orthorhombic PrNiC2 in Amm2 | DFT (PBEsol) | unit-cell volume (8 atoms): 100.4 Å³
monoclinic In2Al2P3As in Cm | r2SCAN meta-GGA | unit-cell volume: 377.4 Å³ | number of formula units Z: 2 | volume per atom: 23.59 Å³
beta1-Ni3Si | revPBE | unit-cell volume (4 atoms): 43.85 Å³
ZnHfN2 in P3m1 | DFT (PBEsol) | unit-cell volume (4 atoms): 47.66 Å³
trigonal Mg5InSb4 in P-3m1 | MS2 | unit-cell volume: 267.6 Å³ | number of formula units Z: 1
cubic perovskite KNbO3 | B3LYP | unit-cell volume: 64.70 Å³ | number of atoms in the cell: 5
monoclinic LaRhB in C2/m | r2SCAN meta-GGA | unit-cell volume: 225.2 Å³ | number of atoms in the cell: 12
orthorhombic Rb2KFe2O4 in Cmcm | PBE+U | unit-cell volume (36 atoms): 710.3 Å³
monoclinic Ta2SnSe6 in C2/m | PBE+D3(BJ) | unit-cell volume (Z = 2): 410.0 Å³
tetragonal Ti4TaN5 in I4/mmm | r2SCAN meta-GGA | unit-cell volume: 195.0 Å³ | number of formula units Z: 2 | volume per atom: 9.750 Å³
tetragonal Zr6MnNi in I4/mmm | DFT (PBEsol) | unit-cell volume: 301.5 Å³ | number of formula units Z: 2
ReTcB4 in C2/m | MACE-MPA-0 (machine-learned potential) | unit-cell volume (Z = 4): 217.2 Å³
WMo3TeS4Se3 in Pm | r²SCAN+rVV10 | unit-cell volume (12 atoms): 241.2 Å³
hexagonal Zr2CuZn6 in P6/mmm | DFT (PBEsol) | unit-cell volume (Z = 1): 138.8 Å³
monoclinic Y4B7C9 in Pm | DFT (PBE) | unit-cell volume: 208.2 Å³ | number of formula units Z: 1
Sr2NiSi3 in Pmm2 | DFT (PBEsol) | unit-cell volume: 129.4 Å³ | number of formula units Z: 1
beta-Be3N2 | r²SCAN+rVV10 | unit-cell volume (10 atoms): 67.60 Å³
orthorhombic Y3Li4Ge4 in Immm | HISS | unit-cell volume (Z = 2): 410.0 Å³
tetragonal ordered Ge0.75Si0.25 in P-4m2 | DFT (PBEsol) | unit-cell volume (4 atoms): 87.96 Å³
tetragonal KrCl2 in P42/mnm | BEEF-vdW | unit-cell volume (6 atoms): 294.7 Å³ | volume per atom: 49.12 Å³
hexagonal GdZn3P3 in P63/mmc | r2SCAN meta-GGA | unit-cell volume: 273.4 Å³ | number of atoms in the cell: 14
α-TeO2 in P41212 | r2SCAN meta-GGA | unit-cell volume (12 atoms): 180.8 Å³
monoclinic CsNb30C17O6 in C2/m | r2SCAN meta-GGA | unit-cell volume: 1525 Å³ | number of formula units Z: 2
cubic Mg3P2 in Pn-3m | MACE-MPA-0 (machine-learned potential) | unit-cell volume: 216.3 Å³ | number of atoms in the cell: 10